DFT results

- Mn(100) slab in P4_132: BEEF-vdW, on RPBE's structures (remark: relaxed again to a volume 13% smaller than its try's) energy of adsorption E_ad of hydrogen at the BEEF-vdW level -0.57 eV, energy of adsorption E_ad of nitrogen at the BEEF-vdW level -1.47 eV, hydrogen adsorption energy minus nitrogen adsorption energy with the BEEF-vdW functional 0.89 eV